Simulation summary

1. Ta0.767Nb0.233C (Fm-3m, no. 225), random alloy: DFT (r2SCAN) mixing energy per atom (ΔE_mix) -3.2 meV atom⁻¹, ΔH_mix/[x(1 − x)] -0.036 eV per shared site, mass density 12.85 g/cm3, (V − V_Vegard)/V_Vegard 0.0 %
2. Zr2PdCu (P4/mmm, no. 123): DFT (r2SCAN) ρλ product along the least favorable axis 11.2 ×10⁻¹⁶ Ω m²
3. Ag3NbO4 (Pmn21): DFT (r2SCAN) avg. Bader charge (Ag) 0.64 e, avg. Bader charge (Nb) 2.67 e, avg. Bader charge (O) -1.14 e
4. lithium tetrabromogallate (P21/c, no. 14): r2SCAN+rVV10 4s orbital population per Ga atom (occupied states) 1.0, band center ε_4s − E_VBM of occupied Ga states -6.89 eV, 4p orbital population per Ga atom (occupied states) 1.6, 4p orbital population per Br atom (occupied states) 5.4, band center ε_4p − E_VBM of occupied Br states -1.38 eV
5. PtAlF6 (C2/m, no. 12), in the PtInF6 lattice: DFT-LDA (remark: doubtful: the average over energy may be far from the value at the Fermi level itself, and can even change the other way) electronic DOS in a window of about ±0.2 eV centered on the Fermi energy 0.688 states/eV per atom
6. Sr3CrTi2O9 (C2/m, no. 12): r2SCAN+U bulk modulus 188 GPa
7. FeCoNi2 (F-43m, no. 216): DFT (r2SCAN) average volume per atom 11.0 A^3/atom
8. InSeF (C2/m): r2SCAN+SOC intrinsic Seebeck coefficient along the direction of highest electrical conductivity at 900 K 124 μV K⁻¹, zero-doping Seebeck coefficient at 900 K in the second most conductive principal direction -824 μV K⁻¹, undoped Seebeck coefficient along the third-best conducting direction at 900 K -726 μV K⁻¹
9. Y2Co5P2 (P4/mmm, no. 123): PBEsol+DMFT largest screened d-shell local moment in the paramagnetic phase 0.502 μB, highest instantaneous on-site magnetic moment of the d electrons 1.479 μB, m*/m_band 1.629
10. InAl5N6 (P31m): r2SCAN+D3(BJ) static dielectric constant κ 8.8
11. Cs2PoI6 (Fm-3m, no. 225), (110)-plane biaxial strain: +4.5%: optB88-vdW calculated minimum direct band gap 1.331 eV
12. MoPt2Ge2Si (Pmc21): DFT (r2SCAN) mean imaginary dielectric constant ε₂ due to interband transitions at wavelengths of 800 to 2500 nm 13
13. Fe3TiV2(PO4)6 (P1, no. 1): r2SCAN+U hole effective mass at 4 degrees from the crystallographic a direction 21 mₑ, effective mass of holes in a direction inclined at 11° to [01−1] 42 mₑ
14. TiMoF6 (C2/m): r2SCAN+U mass density 3.40 g/cm3
15. Nd2Ti4O11 (C2/c, no. 15): hybrid DFT (HSE06) (remark: 4f levels left out) calculated E_g^dir 4.92 eV
16. Mo(110)/YPO4(100) (zircon structure) interface: r2SCAN+rVV10 (remark: this method failed a lab check: a work of adhesion's change between two substrates) work of interfacial separation per unit area 1.03 J/m², W_adh (upper limit 2 × metal surface energy) 1.03 J/m², contact angle 134 deg
17. WTe2S2O15 (Cc, no. 9): r2SCAN+D4 mass density 4.83 g/cm3, energy above the lowest-energy combination of other phases 46 meV atom⁻¹
18. Nb5Ti (C2/m, no. 12): PET-OMAD-S (machine-learned potential) G_Hill 16.17 GPa, polycrystalline Young's modulus (Hill) 46.68 GPa, Poisson's ratio (Hill) 0.443, longitudinal wave velocity of the polycrystalline aggregate 4.403 km/s, shear sound speed (polycrystalline) 1.406 km/s, Debye temperature from elastic wave velocities 184.1 K
19. TbMnSi2 (Cmcm, no. 63): DFT (r2SCAN) energy liberated by reaction with solid Al 0.20 eV per Al atom, first-stage gravimetric Al uptake capacity 20.0 %
20. ordered In1.5Ga0.5NAs (Cm, no. 8), (010)-plane biaxial strain: +0.5%: revM11 calculated energy gap 4.13 eV
21. Ag2ZrTeO6 (Fm-3m): DFT (r2SCAN) effective mass of electrons 0.35 mₑ
22. Hf2TiAlC (P4/mmm, no. 123): DFT (r2SCAN) spectral reflectance R(λ) at 450 nm 52 %, spectral reflectance R(λ) at 550 nm 47 %, spectral reflectance R(λ) at 633 nm 44 %, spectral reflectance R(λ) at 650 nm 44 %
23. TaWCN (Pmm2, no. 25): DFT (r2SCAN) (remark: doubtful) intrinsic resistivity at 300 K 23.1 μΩ-cm
24. 1L-BiOCl/WSi2(110) interface: r2SCAN+rVV10 with HSE06 band edges (remark: the sheet didn't stay whole; this method failed a lab check: a barrier's change between two contacts, against spectra) Φ_Bp 3.98 eV